Calculated properties

rhombohedral SiS2F12 (R-3) | HSE06+D3 | net spin moment 0.0 μ_B/atom